{"compound": "TiIn₃Y₃S₈", "space_group": "R3̄m", "method": "r2SCAN+rVV10", "remark": "may be too low, without LO-TO splitting", "highest phonon frequency ω_max [cm⁻¹]": 331}